DFT results

compound  space group  method  result
HfZrSe3Te  P3m1  rVV10  conventional cell volume (6 atoms) 163.5 Å³
Ir3SnPb2  R32  AM05  cell volume V (hexagonal axes) 725.5 Å³; number of atoms in the cell 36
Na4Fe3O7  C2  r2SCAN+U  unit cell volume 409.9 Å³; number of formula units Z 2; volume per atom 14.64 Å³
Ga2AlB3  C2/m  r2SCAN  cell volume (96 atoms) 1207 Å³
Rh3Tl4  R-3m  LDA  volume of the conventional unit cell (hexagonal axes) 395.9 Å³; number of formula units Z 3
Sc5Ge3  P6_3/mcm  PET-OMat (a learned potential that was trained on PBE), at its own relaxed structure and not DFT's  cell volume 324.5 Å³; number of atoms in the cell 16; volume per atom 20.28 Å³
NbWIrCu  Pmm2  LDA  cell volume 57.27 Å³; number of formula units Z 1; volume per atom 14.32 Å³
Mg4Pt4NiSn6  R3m  PBE  unit-cell volume (hexagonal axes, Z = 3) 954.0 Å³